Calculated properties

At the MACE-MPA-0 (machine-learned potential) level, LiPbLaHf3O9 (P3m1) shows a conventional cell volume (15 atoms) of 213.8 Å³.
At the OFR2 level, Pt2In (P63/mmc) shows a conventional cell volume (6 atoms) of 100.3 Å³.
According to r²SCAN+rVV10, ZnAl4As4Se (R3m) has a conventional cell volume (hexagonal axes) of 680.1 Å³, a number of atoms in the cell of 30 and a volume per atom of 22.67 Å³.
At the DFT (r2SCAN) level, Hg3Ge23 (Pm-3n) shows a conventional cell volume (Z = 2) of 1201 Å³ and a volume per atom of 23.09 Å³.
At the r²SCAN+D3(BJ) level, C2H8ClNOPb (P-1) shows a conventional cell volume (Z = 2) of 354.0 Å³.
At the MS2 level, Ni2Sn3 (P63/mmc) shows a conventional cell volume (10 atoms) of 181.9 Å³ and a volume per atom of 18.19 Å³.
According to DFT (LDA), ScGa2N3 (P3m1) has a conventional cell volume (Z = 2) of 144.9 Å³ and a volume per atom of 12.08 Å³.
According to hybrid DFT (HSE06), iron(II) oxide (P42/mmc) has a conventional cell volume of 48.40 Å³, a number of atoms in the cell of 4 and a volume per atom of 12.10 Å³.
According to r²SCAN+rVV10, Cd3In2S6 (P3m1) has a conventional cell volume (11 atoms) of 266.5 Å³ and a volume per atom of 24.23 Å³.
At the hybrid DFT (HSE06) level, Li2TlICl2 (I-42m) shows a conventional cell volume of 658.8 Å³ and a number of atoms in the cell of 24.
According to LAK, CuAlSnSe4 (I-4) has a conventional cell volume of 368.9 Å³ and a number of formula units Z of 2.
At the DFT (r2SCAN) level, CaGeP2 (I-42d) shows a conventional cell volume (Z = 4) of 369.0 Å³ and a volume per atom of 23.06 Å³.
At the r²SCAN+SOC level, ZrNbBi (I4/mmm) shows a conventional cell volume (12 atoms) of 269.1 Å³.
According to MACE-MPA-0 (machine-learned potential), Cu4In2Al2S6TeSe (P1) has a conventional cell volume of 348.8 Å³ and a number of formula units Z of 1.
At the r²SCAN+SOC level, Mg2ScAg (P4mm) shows a conventional cell volume (4 atoms) of 83.32 Å³.
At the HSE12 level, YLaSi2 (Amm2) shows a conventional cell volume of 189.5 Å³ and a number of atoms in the cell of 8.
At the DFT (PBEsol) level, MgAu3In2 (P-3m1) (remark: doubtful: it relaxed to a cell whose proportions differ from the given one's by over 8%) shows a conventional cell volume of 113.5 Å³ and a number of formula units Z of 1.
At the CHGNet 0.3.0 (machine-learned potential) level, Fe5NiGa2 (I4/mmm) shows a conventional cell volume of 190.3 Å³, a number of atoms in the cell of 16 and a volume per atom of 11.89 Å³.
According to DFT (r2SCAN), Fe6NiRh5 (Immm) has a conventional cell volume (24 atoms) of 314.6 Å³.
At the r²SCAN+rVV10 level, Ag2IF·H2O (P21) shows a conventional cell volume of 219.1 Å³, a number of formula units Z of 2 and a volume per atom of 15.65 Å³.
According to MACE-MPA-0 (machine-learned potential), Hf2ZrSiO8 (Cm) has a conventional cell volume of 324.7 Å³ and a number of formula units Z of 2.
At the r²SCAN+rVV10 level, TiTa6Re5 (Cmmm) shows a conventional cell volume (Z = 2) of 387.6 Å³.
At the SevenNet-l3i5 (machine-learned potential) level, Ba2ZrSnO6 (P4/mmm) shows a conventional cell volume of 150.2 Å³, a number of formula units Z of 1 and a volume per atom of 15.02 Å³.
At the DFT (r2SCAN) level, YScF6 (Fm-3m) shows a conventional cell volume (32 atoms) of 589.2 Å³.
At the DFT (PBEsol) level, MoWCo3Pt4 (Cm) shows a conventional cell volume (Z = 2) of 242.7 Å³.
According to WC, Co3Bi2Te2 (C2/m) has a conventional cell volume (28 atoms) of 598.7 Å³.
At the rev-vdW-DF2 level, CaSn2P2 (R-3m) shows a conventional cell volume (hexagonal axes, 15 atoms) of 369.9 Å³ and a volume per atom of 24.66 Å³.
At the PBEsol+D3(BJ) level, 4H-silicon carbide shows a conventional cell volume (8 atoms) of 81.84 Å³.
At the DFT (r2SCAN) level, Zr2Al2C3 (R-3m) shows a conventional cell volume (hexagonal axes, 21 atoms) of 256.4 Å³ and a volume per atom of 12.21 Å³.
At the r²SCAN+D4 level, CdP2O6N2H6 (P3) shows a conventional cell volume (17 atoms) of 161.8 Å³.
According to DFT (r2SCAN), KHf4Zr2N7 (R-3m) has a conventional cell volume (hexagonal axes, 42 atoms) of 532.6 Å³.
At the PET-OMat-S (machine-learned potential) level, La4PdPt7Ag2Ga6 (I-42m) shows a conventional cell volume of 807.2 Å³ and a number of formula units Z of 2.